Simulation summary

We ran r²SCAN+rVV10 on monoclinic K3GdBr6 (C2, monoclinic) and found that its K 3p electron count per atom (filled states) is 6.0, its K 3p-band center vs. VBM (occupied states) is -11.55 eV, its Gd 5d electron count per atom (filled states) is 1.7, its Gd 4f electron count per atom (filled states) is 7.1, its Gd 4f-band center vs. VBM (occupied states) is -3.41 eV and its Br 4p electron count per atom (filled states) is 5.6. We ran r²SCAN+rVV10 on monoclinic PmSeCl (P21/m, monoclinic) and found that its me* (DOS) is 2.7 m0, its Nc at 300 K is 1.1e+20 cm^-3, its CB1–CB2 separation is 0.30 eV, its hole mass is 0.51 m0, its mh* (DOS) is 1.4 m0 and its effective density of states in the valence band at 300 K is 4.1e+19 cm^-3. We ran r2SCAN on monoclinic Bi2W3O10(TeO3)2 (C2/c, monoclinic) (at 300 K) and found that its intragrain lattice thermal conductivity along a for a grain size of 100 nm is 1.1 W/(m·K), its κL ∥ b (within one 100 nm grain) is 1.2 W/(m·K) and its lattice thermal conductivity κL of an individual 100 nm crystallite along the c axis is 1.1 W/(m·K). We ran r2SCAN on orthorhombic CrNi2Si3 (Pmc21, orthorhombic) and found that its interband ε2 averaged over 800–2500 nm is 16. We ran r²SCAN with HSE06 band edges on an Y antisite on the Sr site (Y_Sr) in double perovskite strontium yttrium tantalate (remark: further charges may be stable) and found that its unpaired electron number in the q = +1 state is 0.00 and its unpaired electron number in the q = 0 state is 1. We ran HISS on Sn5PbAs6 (Cm) and found that its computed band gap is 0.37 eV. When monoclinic V3NiAl (P21/m, monoclinic) is calculated with r2SCAN, the log-log slope of magnetic moment versus volume is 3.08 and the bulk modulus (K) is 161 GPa. When tetragonal Ba2Pd4InAs3 (P-4m2, tetragonal) is calculated with r2SCAN, the heat of formation is -0.80 eV/atom. When Sr2Zn15In2 (R-3m) is calculated with r2SCAN, the Vzz at the Sr nucleus is 0.25 ×10²¹ V/m², the EFG asymmetry (Sr) is 0.00, the abs(CQ) for Sr is 1.86 MHz, the highest-frequency Sr NQR line is 0.311 MHz, the Vzz at the In nucleus is -7.30 ×10²¹ V/m² and the EFG asymmetry (In) is 0.00. When tetragonal Sr2Cu4AgAs3 (P-4m2, tetragonal) is calculated with r2SCAN, the average Sr Bader charge is 1.41 e, the average Cu Bader charge is 0.04 e, the average Ag Bader charge is -0.22 e and the average As Bader charge is -0.92 e. When rhombohedral BAl6P6As (R3m, rhombohedral) is calculated with r2SCAN, the cell volume per atom is 19.7 Å^3/atom. When a neutral Bi antisite on the Nb site (Bi_Nb) in orthorhombic Bi3NbO7 (C2221, orthorhombic) (44-atom cell) is calculated with HISS, the computed max. energy gap near EF is 2.641 eV and the computed energy gap between occupied and unoccupied states is 2.641 eV. When Si0.86Y0.14O0.397N1.022 glass is calculated with r²SCAN+rVV10 (remark: a learned potential made the glass), the density is 3.322 g/cm³, the modulus of elasticity is 187.954 GPa, the average number of nearest neighbors per cation is 4.340, the average bond distance is 1.867 angstrom and the formation energy per atom is -1.676 eV/atom. We ran r2SCAN on the 193Ir Mössbauer spectrum of PuRhIrGe2 (I-4m2) and found that its isomeric shift of iridium referred to Ir metal is -0.47 mm/s. When Ba3NiZn2 (Pnma) is calculated with r2SCAN, the barium 5d density of states at the Fermi energy per eV per barium atom is 1.05, the nickel 3d density of states at the Fermi energy per eV per nickel atom is 0.54 and the zinc 3d density of states at the Fermi energy per eV per zinc atom is 0.007. We ran HSE06 + SOC on electrons in SnO (Pca21) and found that its highest power factor normalised by the relaxation time at 300 K with a Seebeck coefficient of magnitude no less than 100 microvolts per K is 11 ×10¹⁰ W/(m K² s) and its highest power factor normalised by the relaxation time at 600 K with a Seebeck coefficient of magnitude no less than 100 microvolts per K is 42 ×10¹⁰ W/(m K² s). When monoclinic BaSr2NiO4 (C2/c, monoclinic) is calculated with r2SCAN (remark: doubtful), the orientationally averaged effective hole mass (harmonic average) is 5.750 m0. We ran BLYP on rhombohedral ScInS2 (R3m, rhombohedral) and found that its heat of formation is -1.49 eV/atom. We ran r2SCAN on hexagonal Hf3Zr3AlSb2 (P-62m, hexagonal) and found that its Vzz at the Hf nucleus is -18.7 ×10²¹ V/m², its EFG asymmetry (Hf) is 0.56, its abs(CQ) for Hf is 1526 MHz, its highest-frequency Hf NQR line is 316 MHz, its Vzz at the Zr nucleus is -1.91 ×10²¹ V/m² and its EFG asymmetry (Zr) is 0.12. We ran r²SCAN+rVV10 on orthorhombic BaYbMgAs2 (Cmc21, orthorhombic) and found that its average Ba Bader charge is 1.30 e, its average Yb Bader charge is 1.35 e, its average Mg Bader charge is 1.55 e and its average As Bader charge is -2.10 e. When hexagonal TiSe (titanium monoselenide) (P63/mmc, hexagonal) is calculated with HISS, the softest optical mode frequency at q = 0 (negative if unstable) is 175.5 cm-1. When tetragonal CaMgSb2 (I4/mmm, tetragonal) is calculated with PBEsol, the B0 is 40 GPa. When Pd replacing Li (Pd_Li) (site 1 of 3) in β-lithium orthotantalate (C2/c, monoclinic) (1 in 12) is calculated with r²SCAN-L, the total spin moment ms of the cell is 1 μB and the highest spin moment of any atom is 0.744 μB. When monoclinic Ni3(PO4)(P2O7) (P21/c, monoclinic) is calculated with r²SCAN+U, the cell volume per atom is 11.5 Å^3/atom.